Q: What does r²SCAN give for orthorhombic CuNi2La6 [Immm, No. 71]?
A: The energy above hull is 29 meV/atom, the cohesive energy is 4.24 eV/atom, the states at Fermi level is 0.91 per eV per atom, the unenhanced Sommerfeld coefficient is 19.26 mJ/(mol K²) and the density is 6.69 g/cm³.

Task: estimate the GGA-PBEsol result for ScPd2Cu [P4/mmm].
Answer: lowest optical phonon at the zone centre (negative if imaginary) 144.0 cm⁻¹, mean linear thermal expansion coefficient at 300 K 11.62 10⁻⁶/K, mean Grüneisen parameter at 300 K 2.039, heat capacity at constant pressure at 300 K 96.96 J/(mol K) and entropy at 298.15 K 131.36 J/(mol K)

Q: What does r²SCAN give for tetragonal Sn4AgPd3Ca2 [P-4m2, No. 115]?
A: The energy above hull is 44 meV/atom, the cohesive energy is 3.83 eV/atom, the states at Fermi level is 0.42 per eV per atom, the unenhanced Sommerfeld coefficient is 9.9 mJ/(mol K²), the density is 7.18 g/cm³ and the formation energy with spin-orbit coupling is -0.587 eV/atom.

Q: What does r²SCAN+rVV10 give for monoclinic Al2GaTe3 [C2/m, No. 12]?
A: The isochoric heat capacity (50 K) is 56.4 J/(mol K), the isochoric heat capacity (100 K) is 95.4 J/(mol K), the isochoric heat capacity (200 K) is 128.4 J/(mol K), the isochoric heat capacity (298 K) is 139.2 J/(mol K), the isochoric heat capacity (600 K) is 147.0 J/(mol K) and the isochoric heat capacity (1000 K) is 148.8 J/(mol K).

Task: estimate the PBEsol+DMFT result for the (110) face of tetragonal Mn3Ta2Hf [P4/mmm, No. 123] (6.5-Å-thick slab).
Answer: electronic heat capacity coefficient γ 52.740 mJ/(mol K²)

Task: estimate the r²SCAN+rVV10 result for monoclinic ordered SnTe0.2S0.8 [C2/m, No. 12].
Answer: energy above hull 90 meV/atom, cohesive energy 3.60 eV/atom, states at Fermi level 0.003 per eV per atom, unenhanced Sommerfeld coefficient 0.016 mJ/(mol K²), density 5.50 g/cm³ and formation energy with spin-orbit coupling -0.372 eV/atom

Q: What does r²SCAN give for cubic Co2NiS4 [Fd-3m, No. 227]?
A: The isochoric heat capacity (50 K) is 16.8 J/(mol K), the isochoric heat capacity (100 K) is 65.8 J/(mol K), the isochoric heat capacity (200 K) is 128.8 J/(mol K), the isochoric heat capacity (298 K) is 151.2 J/(mol K), the isochoric heat capacity (600 K) is 168.0 J/(mol K) and the isochoric heat capacity (1000 K) is 172.2 J/(mol K).

Task: estimate the r²SCAN result for Pd-doped Cu7In3 (Pd on 6/28 Cu sites).
Answer: volume change on forming from the elements -9.39 %, heat of formation -0.172 eV/atom and energy above competing phases 0.052 eV/atom

Task: estimate the r²SCAN+rVV10 result for Sc2ZrSb3 [I4/mmm].
Answer: energy above hull 33 meV/atom, cohesive energy 4.80 eV/atom, states at Fermi level 0.35 per eV per atom, unenhanced Sommerfeld coefficient 4.92 mJ/(mol K²), density 6.07 g/cm³ and formation energy with spin-orbit coupling -1.001 eV/atom

Q: What does PET-MAD, harmonic, on a structure that the potential relaxed and DFT didn't give for triclinic TaY2O5 [P-1, No. 2]?
A: The ratio of the lowest phonon gap's upper edge to its lower (1 if there is no gap) by a learned potential is 1.02, the zero-point energy by a learned potential is 63.2 meV per atom and the vibrational entropy at 298 K by a learned potential is 156.8 J/(mol K).

Task: estimate the r²SCAN result for Pr3Pt4 [R-3] (remark: 4f levels left out).
Answer: energy above hull 17 meV/atom, states at Fermi level 0.44 per eV per atom, unenhanced Sommerfeld coefficient 7.28 mJ/(mol K²), density 12.51 g/cm³ and formation energy with spin-orbit coupling -1.125 eV/atom

Task: estimate the r²SCAN+U result for monoclinic V2NiO6 [C2/m, No. 12].
Answer: isochoric heat capacity (50 K) 19.8 J/(mol K), isochoric heat capacity (100 K) 64.8 J/(mol K), isochoric heat capacity (200 K) 127.8 J/(mol K), isochoric heat capacity (298 K) 162.0 J/(mol K), isochoric heat capacity (600 K) 202.5 J/(mol K) and isochoric heat capacity (1000 K) 216.0 J/(mol K)